Computed values

Formula; Space group; Method; Result
Ba2In4Pd5; Fmmm, #69; r2SCAN meta-GGA; "elastic tensor component C11 98.7 GPa; elastic tensor component C12 46.6 GPa; elastic tensor component C13 73.4 GPa; elastic tensor component C22 83.3 GPa; elastic tensor component C23 52.1 GPa; elastic tensor component C33 136 GPa"
AsFeMn3P3; Pm, #6; r2SCAN meta-GGA; "elastic tensor component C44 93.5 GPa; elastic tensor component C55 127 GPa; elastic tensor component C66 130 GPa; elastic tensor component C15 -13.9 GPa; elastic tensor component C25 6.4 GPa; elastic tensor component C35 15.7 GPa"
Rb2S4TiZn; Fddd, #70; r2SCAN+rVV10; "elastic tensor component C44 5.9 GPa; elastic tensor component C55 5.6 GPa; elastic tensor component C66 13.8 GPa"
CoNi4W; C2/m, #12; r2SCAN meta-GGA; elastic tensor component C46 -53.2 GPa
CaY7; Fm-3m, #225; r2SCAN meta-GGA; "elastic tensor component C11 53.5 GPa; elastic tensor component C12 27.7 GPa; elastic tensor component C44 35.8 GPa"
BiSb4Sn5; I4/mmm, #139; r2SCAN+rVV10; "elastic tensor component C11 97.3 GPa; elastic tensor component C12 59.5 GPa; elastic tensor component C13 19.0 GPa; elastic tensor component C33 145 GPa; elastic tensor component C44 18.8 GPa; elastic tensor component C66 60.4 GPa"
Ru2Y3Zn; P4/mmm, #123; r2SCAN meta-GGA; "elastic tensor component C11 170 GPa; elastic tensor component C12 58.9 GPa; elastic tensor component C13 58.7 GPa; elastic tensor component C33 129 GPa; elastic tensor component C44 38.4 GPa; elastic tensor component C66 35.0 GPa"
Ag2Mo2O5(SeO3)2; C2/c; r2SCAN meta-GGA; elastic tensor component C46 -2.7 GPa
Fe3Ni5; Cmmm, #65; r2SCAN meta-GGA; "elastic tensor component C44 131 GPa; elastic tensor component C55 136 GPa; elastic tensor component C66 131 GPa"
PtSi3V12; Pmmm, #47; r2SCAN meta-GGA; "elastic tensor component C44 98.3 GPa; elastic tensor component C55 107 GPa; elastic tensor component C66 97.4 GPa"
BiCoSe2; R-3m; r2SCAN meta-GGA; "elastic tensor component C11 135 GPa; elastic tensor component C12 55.4 GPa; elastic tensor component C13 33.6 GPa; elastic tensor component C33 183 GPa; elastic tensor component C44 8.7 GPa; elastic tensor component C14 2.0 GPa"
BaGe2Pt5; Immm, #71; r2SCAN meta-GGA; "elastic tensor component C44 41.3 GPa; elastic tensor component C55 74.6 GPa; elastic tensor component C66 49.7 GPa"
Bi3SbTe6; P2_1/m, #11; r2SCAN+rVV10; "elastic tensor component C11 41.7 GPa; elastic tensor component C12 16.4 GPa; elastic tensor component C13 22.0 GPa; elastic tensor component C22 60.2 GPa; elastic tensor component C23 15.3 GPa; elastic tensor component C33 31.5 GPa"
Li7Nb8O24; P1, #1; r2SCAN meta-GGA; "elastic tensor component C24 7.3 GPa; elastic tensor component C25 -3.1 GPa; elastic tensor component C26 -8.9 GPa; elastic tensor component C34 1.5 GPa; elastic tensor component C35 -2.8 GPa; elastic tensor component C36 -9.7 GPa"
La2Rh2Ir3B4; Fmmm; r2SCAN meta-GGA; "elastic tensor component C11 416 GPa; elastic tensor component C12 123 GPa; elastic tensor component C13 115 GPa; elastic tensor component C22 308 GPa; elastic tensor component C23 147 GPa; elastic tensor component C33 385 GPa"
C10H10N4O2; C2/c, #15; r2SCAN+rVV10; "elastic tensor component C11 14.0 GPa; elastic tensor component C12 6.7 GPa; elastic tensor component C13 8.4 GPa; elastic tensor component C22 21.3 GPa; elastic tensor component C23 12.4 GPa; elastic tensor component C33 48.5 GPa"